DFT results

1. L12 YbIn$_{3}$: HSE06+D3 Θ$_{D}$ 238 K
2. CaF2 (Fm-3m): r²SCAN0 Θ$_{D}$ 529 K [experimental value: Debye temperature 479 K (calorimetric, high-temperature value from specific heat)]
3. B33 ZrNi (Cmcm, orthorhombic): HSE06 hybrid DFT Θ$_{D}$ 293 K [experimental value: Debye temperature 270 K (CrB type)]